Simulation summary

monoclinic CoF3 [P2_1/c, monoclinic] by r²SCAN+U → crystallographic density Dx 3.90 g/cm³ [experiment: CoF3 (phase not stated): density 3.88 g/cm³ (hexagonal crystals)]
trigonal NaCaFeF6 [P3, trigonal] by DFT (r2SCAN) → crystallographic density Dx 3.67 g/cm³, energy relative to competing phases 50 meV atom⁻¹, cohesive energy per atom 4.67 eV atom⁻¹
LiCrPO4 [Pnma] by r²SCAN+U → crystallographic density Dx 3.43 g/cm³, energy relative to competing phases 45 meV atom⁻¹
trigonal FeSc2O4(OH) [P3m1, trigonal] by r²SCAN+rVV10 → crystallographic density Dx 3.88 g/cm³, energy relative to competing phases 52 meV atom⁻¹, cohesive energy per atom 6.12 eV atom⁻¹
rhombohedral Pb6Bi [R-3m, rhombohedral] by r²SCAN+rVV10 → crystallographic density Dx 11.28 g/cm³, energy relative to competing phases 26 meV atom⁻¹, cohesive energy per atom 3.00 eV atom⁻¹, DOS at the Fermi level 0.51 per eV per atom
monoclinic Ti2Nb4C [C2/m, monoclinic] by r²SCAN+rVV10 → crystallographic density Dx 7.21 g/cm³, cohesive energy per atom 6.65 eV atom⁻¹, DOS at the Fermi level 0.98 per eV per atom
Y4P3 [R-3m] by r²SCAN+rVV10 → crystallographic density Dx 4.27 g/cm³, energy relative to competing phases 26 meV atom⁻¹, cohesive energy per atom 5.60 eV atom⁻¹, DOS at the Fermi level 0.29 per eV per atom
hexagonal Y2B2Cl [P-6m2, hexagonal] by DFT (r2SCAN) → crystallographic density Dx 4.97 g/cm³, energy relative to competing phases 45 meV atom⁻¹, cohesive energy per atom 5.48 eV atom⁻¹, DOS at the Fermi level 0.28 per eV per atom
Si12O23 [P1] by DFT (r2SCAN) → crystallographic density Dx 2.63 g/cm³, energy relative to competing phases 29 meV atom⁻¹, cohesive energy per atom 6.42 eV atom⁻¹
hexagonal Sc6IrTe2 [P-62m, hexagonal] by DFT-PBEsol → crystallographic density Dx 6.20 g/cm³, DOS at the Fermi level 1.14 per eV per atom
monoclinic KAuHfTe3 [P2_1/m, monoclinic] by DFT (r2SCAN) → crystallographic density Dx 7.16 g/cm³, energy relative to competing phases -5 meV atom⁻¹, cohesive energy per atom 3.79 eV atom⁻¹
orthorhombic PtO2 [Pnma, orthorhombic] by DFT (r2SCAN) → crystallographic density Dx 11.13 g/cm³, energy relative to competing phases 24 meV atom⁻¹, cohesive energy per atom 4.39 eV atom⁻¹ [experiment: PtO2 (phase not stated): density 10200 kg/m³, or 10.2 g/cm³ (298 K)]